Simulation summary

| crystal | space group | functional | remark | result |
|---|---|---|---|---|
| Ni2AsPO8 | Imm2 | SCAN0 | another spin order may be lower | net moment 2.00 μB per formula unit |
| Fe3NiLi2F12 | Cmm2, no. 35 | r2SCAN+U | the magnetic order is undecided | net moment 0.00 μB/formula unit |
| vanadium pentasulfide (V2S5) | Cmmm, no. 65 | PBEsol | another spin order may be lower | magnetic moment 0.80 μB/formula unit |
| Ta2Ti2Ba3KO12 | P-4m2, no. 115 | r2SCAN | - | total spin moment 0.00 μB per formula unit |
| CuYCa2S4 | Pnma, no. 62 | r2SCAN | - | magnetic moment 0.00 μB per formula unit |
| CrCa3N3 | Cmcm, no. 63 | r2SCAN | other calculations of this phase find no net moment | net moment 1.00 μB/formula unit |
| Co4GeSi3 | Amm2, no. 38 | LAK | another spin order may be lower | total spin moment 2.6 μB/formula unit |
| AuAgNa4P2 | C2/m, no. 12 | HSEsol | - | net moment 0.00 μB per formula unit |
| AgAuGa2Te4 | I-4 | r2SCAN | - | net moment 0.00 μB per formula unit |
| LuBiB2O6 | C2/m, no. 12 | r2SCAN | - | total spin moment per formula unit 0.00 μB |
| Cu2ZnIn2S5 | Cm | HSE06+D3 | - | total magnetic moment per formula unit 0.00 μB |
| Au8PdRh6Ru9 | P-62m, no. 189 | r2SCAN | - | total magnetic moment 0.00 μB per formula unit |